Calculated properties

With r2SCAN+rVV10, we obtain for HfLiCsTe3 [#63] a total magnetic moment per formula unit of 0.00 μB. With r2SCAN+rVV10, we obtain for U2Tl3RbS6 [#12] a total magnetic moment per formula unit of 0.00 μB. Calculations on SnZnRhLi [#216] with r²SCAN yield a magnetic moment of 0.00 μB/formula unit. With r2SCAN+U, we obtain for Pd4CuO5 [#15] a net magnetic moment of 0.00 μB/formula unit. Calculations on Fe2B2O5 [#2] with r2SCAN+U yield a magnetic moment per formula unit of 0.00 μB. With GGA-PBEsol, we obtain for Bi2RuFeO6 [R3] (remark: another spin order may be lower) a total magnetic moment of 3.88 μB per formula unit. With r²SCAN, we obtain for Sr2Ti2O5 [P4/mmm] a total magnetic moment per formula unit of 0.00 μB. With r2SCAN+rVV10, we obtain for AuSrTeF [#67] a total spin moment of 0.00 μB per formula unit. Calculations on PtCo2Rb2Te6 [#162] with r²SCAN yield a net magnetic moment of 0.00 μB/formula unit. With r²SCAN, we obtain for In2Ba4Te2S5 [#127] a net moment per formula unit of 0.00 μB. Calculations on Co2Li6O7 [#2] with r2SCAN+U yield a magnetic moment of 0.00 μB per formula unit. With rev-vdW-DF2, we obtain for PtC2O2Cl2 [Pma2] a net magnetic moment of 0.00 μB per formula unit. With r²SCAN, we obtain for Fe5TaZr4 [#123] a magnetic moment of 0.00 μB/formula unit. With r²SCAN, we obtain for K2CN2 [#4] a total magnetic moment per formula unit of 0.00 μB. Calculations on FeLaSi [#109] with PW91 (remark: another spin order may be lower) yield a total magnetic moment per formula unit of 1.61 μ_B. Calculations on Y2Po2Te [R-3m] with HSE06+D3 yield a net moment of 0.00 μB/formula unit.